Simulation summary

* Sr5Sb3Cl in P63/mcm: DFT (PBE) total spin moment 0.00 μB/formula unit